- ZrNiAl3 intermetallic (space group Pnma, no. 62): r2SCAN lightness (L*) 76, a* value 1, b* value 0.00, CIELAB chroma C* 1
- SnPb5C4Ge2 (space group P1): r2SCAN calculated bandgap energy 0.0 eV